Calculated properties

Q: What does DFT (PBEsol) give for Na3Ba3BiP2 in #174?
A: The cell volume (Z = 1) is 272.5 Å³.

Task: estimate the r2SCAN+rVV10 result for C15 LuRh2 in Fd-3m.
Answer: cell volume 403.0 Å³, number of atoms in the cell 24 and volume per atom 16.79 Å³

Task: estimate the hybrid DFT (HSE06) result for LaMnF6 in #2.
Answer: cell volume 441.0 Å³ and number of atoms in the cell 32

Q: What does DFT (r2SCAN) give for TiAl (titanium aluminide) in #166?
A: The cell volume (hexagonal axes) is 100.8 Å³ and the number of formula units Z is 3.